Calculated properties

compound; symmetry; system; theory; remark; result
Ca4Au5Si2; P2/m; -; r²SCAN; -; "interband imaginary permittivity ε″ at 3 eV 8.0; interband imaginary permittivity ε″ at 5 eV 5.7"
Ag2AuF6; C2/c; -; r²SCAN; -; density of states at the Fermi level with spin-orbit coupling 0.14 per eV per atom
monoclinic zirconium(IV) oxide; P21/c; Y-for-Zr substitution; HSE; the host may rearrange around Y_Zr(+1); "(+/0) charge transition level above the VBM 0.31 eV; (+/0) charge transition level below the CBM 4.90 eV"
InSnSe; P-3m1; at 300 K; r2SCAN+rVV10; -; "frequency at 50% cumulative lattice thermal conductivity for 100 nm grains 45 cm⁻¹; frequency at 90% cumulative lattice thermal conductivity for 100 nm grains 72 cm⁻¹"
CdInAsS; R3m; -; r2SCAN+rVV10; -; "average second-order on-site IFC of Cd atoms 84 N/m; average second-order on-site IFC of In atoms 149 N/m; average second-order on-site IFC of As atoms 162 N/m; average second-order on-site IFC of S atoms 113 N/m"
ordered Ba0.5Ca0.5Ga2O4; Imm2; -; r²SCAN; -; "mh* (∥ a) 1.3 mₑ; mh* (∥ c) 6.1 mₑ; hole effective mass along [010] 9.4 mₑ"
RhNiP; F-43m; -; r²SCAN; -; compression modulus 221 GPa
ScPtGaSi; Cmc21; -; r²SCAN; -; "optical absorption per unit volume of a small spherical particle in water between 400 and 700 nm 12 μm²/μm³; optical absorption per unit volume of a small spherical particle in water between 700 and 1350 nm 4.1 μm²/μm³"
NH4AmHP3O10; P-1; -; r2SCAN+rVV10; -; μ0M 0.33 T
hcp Gd; P63/mmc; -; r²SCAN; -; average vacancy-set energy 2.02 eV
AgAsSeO6; P312; at 600 K; r²SCAN; -; "median velocity of phonons carrying heat along the best-conducting direction 2.5 km/s; median τ of heat-carrying phonons along the κ_max direction 1.0 ps"
Rb2HOCl; P21/m; -; MACE-MPA-0 (machine-learned potential); -; compression modulus 15 GPa
C13H10BrNO; P21; -; r2SCAN+rVV10 shifted to the HSE06 gap; -; "static refractive index n(0) 1.95; high-frequency dielectric constant 3.79; n(589 nm) 2.07; zero-frequency electronic birefringence Δn(0) 0.615; birefringence at 589 nm 0.799; νd 8.2"
Y2Rh5InSi2; P4/mbm; -; r²SCAN; -; "yttrium 4d density of states at the Fermi energy per eV per yttrium atom 0.30; rhodium 4d density of states at the Fermi energy per eV per rhodium atom 0.25; indium 5s density of states at the Fermi energy per eV per indium atom 0.037; indium 5p density of states at the Fermi energy per eV per indium atom 0.17; silicon 3p density of states at the Fermi energy per eV per silicon atom 0.13"
ScNi2RuC; P4/mmm; -; r²SCAN; -; compression modulus 216 GPa
Rh9Ir2Pt; P4/mmm; -; r²SCAN; -; electronic DOS at the Fermi energy 1.17 per eV per atom
Mn2TiTe4; C2/m; -; r²SCAN; -; "magnitude of e²qQ/h at the Ti site 13.6 MHz; highest nuclear quadrupole resonance frequency of titanium 2.89 MHz"
CaTiTeO6; P312; Cr on Ti's site; DD-RSH-CAM; -; "(+/0) charge transition level above the VBM 0.97 eV; (+/0) charge transition level below the CBM 5.04 eV; (0/-) charge transition level above the VBM 2.59 eV; (0/-) charge transition level below the CBM 3.42 eV; (-/2-) charge transition level above the VBM 5.17 eV; (-/2-) charge transition level below the CBM 0.84 eV"
SrIn(BF4)F2; P1; -; r2SCAN+rVV10 shifted to the HSE06 gap; -; "direct absorption edge (α = 1 μm⁻¹) 4.48 eV; calculated E_onset − Eg 0.06 eV; direct absorption edge (α = 10 μm⁻¹) 4.55 eV; direct contribution to the absorption coefficient at 589 nm 0.00 per μm; ideal solar conversion efficiency of a 0.5 micron thick PV cell without phonon-assisted absorption 0.0 %"
SrPtGa; P63/mmc; -; GGA-PBEsol; -; "electronic DOS in a window of about ±0.2 eV centered on the Fermi energy 0.563 states/eV per atom; ħω_p (directional average) 5.388 eV; in-plane Drude plasma frequency 5.914 eV; ħω_p,c 4.143 eV; directionally averaged resistivity–mean free path product 12.51 10⁻¹⁶ Ω m²; ρ0λ within the basal plane 10.98 10⁻¹⁶ Ω m²"
FrMnMo2O8; C2/m; -; r2SCAN+U; -; net magnetization 0.00 μB/atom
SrGeTe3; P21/c; -; HSE; -; calculated energy gap 0.95 eV
Ca2YTe3; P-3m1; -; MACE-MPA-0 (machine-learned potential); -; ΔEf -1.56 eV per atom
LaPtIn2; Cmcm; -; r²SCAN; -; "CIE L* 80; CIELAB red-green coordinate a* -1; CIELAB b* 2; C* 2"
LiCaSb; Pnma; -; HSE06 with spin–orbit coupling; -; "Seebeck coefficient at zero doping and 600 K with 1/τ(E) ∝ DOS(E) 786 μV/K; Seebeck coefficient at zero doping and 900 K with 1/τ(E) ∝ DOS(E) 519 μV/K"
I-4 BAsO4(100) on P-4m2 InGaP2(112) [zincblende (110)]; -; -; r2SCAN+rVV10 with HSE06 band edges; -; "band offset VBM(film) − VBM(substrate) -5.02 eV; band offset CBM(film) − CBM(substrate) -0.05 eV"
Ag2CdSnS4; Pc; -; HSE06 with spin–orbit coupling; -; "conductivity-to-relaxation-time ratio (undoped, most conductive direction, 900 K) 0.00037 ×10¹⁸ per Ω m s; second-highest principal conductivity over scattering time at 900 K without doping 0.00033 ×10¹⁸ per Ω m s; smallest principal value of intrinsic σ/τ at 900 K 0.00033 ×10¹⁸ per Ω m s"
Ca2MgGeN; P4/mmm; -; r2SCAN+SOC; -; ΔEf -0.78 eV per atom
Ni3RhIr; P-1; -; r²SCAN; -; electronic DOS at the Fermi energy 1.00 per eV per atom
CdMo6S8; R-3; -; r²SCAN; -; stiffness coefficient c15 9.6 GPa
CuAsSe2; -; (100)-oriented film, about 8 Å thick (on the ordered crystal's own axes), with Bi for the outermost As; HISS; -; IP 4.94 eV
AgGa6Br6Cl5; P1; -; rev-vdW-DF2; -; net magnetization 0.00 μB/atom